formula  space group  system  method  remark  result
cubic GaN(110) grown on perovskite YScO3(100)  -  -  r2SCAN+rVV10 with HSE06 band edges  -  valence band offset (film relative to the substrate) 1.52 eV; conduction band offset (film relative to the substrate) -1.78 eV
ordered K0.5Na0.5Cu3S2  P-3m1, no. 164  -  an optimally tuned hybrid (PBE-based, with a spin-orbit correction)  -  computed energy difference ΔEg between the smallest direct and fundamental band gaps using the optimally tuned (OT) hybrid 0.00 eV
Nb2O5  P21/m  -  r2SCAN+rVV10  -  occupation n_4d per Nb atom 2.5; niobium 4d band centre (filled states only, valence band top at zero) -3.35 eV; occupation n_2p per O atom 4.8; oxygen 2p band centre (filled states only, valence band top at zero) -2.18 eV
tetragonal silver tetraiodomercurate  -  -  r2SCAN+rVV10  -  Ag–I nearest-neighbor distance 2.82 Å; Hg–I nearest-neighbor distance 2.82 Å
PuScSn6  P4/mmm, no. 123  -  r²SCAN  -  occupation n_6d per Pu atom 2.6; band center ε_6d − EF of occupied Pu states -3.85 eV; occupation n_5f per Pu atom 5.7; band center ε_5f − EF of occupied Pu states -0.84 eV; occupation n_3d per Sc atom 1.9; band center ε_3d − EF of occupied Sc states -2.08 eV
YCrSbO6  P-31c, no. 163  -  a test of r2SCAN+U's magnetic order (no splitting calculated)  not an altermagnet  mean altermagnetic spin-splitting energy calculated with the HSE06 hybrid functional 0.000 eV
LaNiGa2 (001) surface  Cmmm, no. 65  top layer La2Ga, then Ni2Ga3  r²SCAN  -  workfunction 2.58 eV
Y6SnSiC2  Fm-3m  -  WC  -  heat of formation -0.64 eV per atom
SnBi4S7  Cm, no. 8  -  HSE06  -  computed direct band gap 1.094 eV
low-temperature monoclinic BaBiO3  P21/c  -  r2SCAN + spin-orbit coupling  The undoped crystal's own electrons and holes change the coefficient by 10 μV/K or more up to 10¹⁸ per cm³ at 300 K, up to 10²⁰ at 600 K and up to 10²⁰ at 900 K, and the second set's often at heavier doping and lower temperature too. Those values, of which some even have their sign reversed, hang on the gap, and on giving electrons and holes the same relaxation time. r2SCAN usually makes a gap too narrow. HSE06 gives these bands a gap of 0.60 eV  intrinsic conductivity normalised by the relaxation time τ at 300 K 0.044 ×10¹⁸ per Ω m s; intrinsic conductivity normalised by the relaxation time τ at 600 K 1.1 ×10¹⁸ per Ω m s; intrinsic conductivity normalised by the relaxation time τ at 900 K 4.0 ×10¹⁸ per Ω m s
HfZr2Sb2  P4/mbm, no. 127  -  r²SCAN  -  average volume per atom 22.5 Å³ per atom
K4Ce3PaS8  R-3m, no. 166  -  r2SCAN+rVV10  -  energy above the ground-state hull 28 meV/atom; cohesive energy per atom 5.04 eV per atom; mass density 4.02 g/cm³; formation energy E_f calculated with spin–orbit coupling (SOC) -2.027 eV per atom
Ti3Nb2In  P4/mmm, no. 123  -  r²SCAN  The state that began with all its spins parallel has lost its moments, and lies 37 meV per spin above this order in r2SCAN, which is far less than parallel spins do in the model. So its spins don't follow the model, and none of these values can be relied on  Néel temperature 644 K; magnetic transition temperature (MFA) 917 K; paramagnetic Curie temperature θp -328 K; bandwidth of the spin-wave dispersion 415 meV; spin-wave velocity vsw (maximum) 89 km/s
Mn2CrV3(PO4)6  P1, no. 1  -  r2SCAN+U  -  Pugh's ductility index (B/G) 2.37; longitudinal wave speed cL 8.18 km/s; transverse sound velocity 4.25 km/s; average elastic wave velocity vm 4.76 km/s; Debye characteristic temperature 617 K; κ_min 1.8 W/m-K
Sn2SeS3  Pm  -  r2SCAN + spin-orbit coupling  The undoped crystal's own electrons and holes change the coefficient by 10 μV/K or more up to 10¹⁸ per cm³ at 900 K, and the second set's often at heavier doping and lower temperature too. Those values hang on the gap, and on giving electrons and holes the same relaxation time. r2SCAN usually makes a gap too narrow. HSE06 gives these bands a gap of 1.75 eV  intrinsic charge-carrier density (ni, 900 K) 7.4e+16 cm^-3
ordered Hf0.5Ti0.5O2  I-4m2, no. 119  -  r2SCAN + spin-orbit coupling  -  valence-band spin splitting 0.00 meV; magnitude of the conduction-band spin splitting 0.00 meV